DFT results

With r2SCAN meta-GGA, we obtain for trigonal SrGeTeO6 [No. 149] a bulk modulus K of 112 GPa.
With r2SCAN meta-GGA, we obtain for Ca2MgAu4Ga3 [P-4m2] a bulk modulus K of 77 GPa.
Calculations on orthorhombic Yb2Ag3RuSi4 [No. 21] with DFT (PBEsol) yield a bulk modulus K of 111 GPa.
Calculations on SrYTiN3 [C2/c] with r2SCAN meta-GGA yield a bulk modulus K of 110 GPa.